| crystal | space group | system | theory | remark | result |
|---|---|---|---|---|---|
| CeZnGe | P6₃/mmc, hexagonal | - | r2SCAN meta-GGA | - | 5d-projected local density of states at the Fermi level per eV per cerium atom 0.35; 4f-projected local density of states at the Fermi level per eV per cerium atom 0.36; 3d-projected local density of states at the Fermi level per eV per zinc atom 0.006; 4s-projected local density of states at the Fermi level per eV per germanium atom 0.003; 4p-projected local density of states at the Fermi level per eV per germanium atom 0.056 |
| tetragonal La₂BiO₂ (103)/tetragonal KInTe₂ (211) junction | - | - | r2SCAN+rVV10 | this method failed a lab check: work of separation | ideal work of separation (W_sep) 0.75 J/m² |
| CaHf(BO₃)₂ | R-3, rhombohedral | - | HSE06 hybrid DFT | - | theoretical E_g 6.99 eV |
| strontium hypophosphite (110) surface | C2/c, monoclinic | H-terminated, with half a layer of O and P beneath, from the bulk band edges | r2SCAN+rVV10 | - | surface electron affinity (EA) 1.12 eV |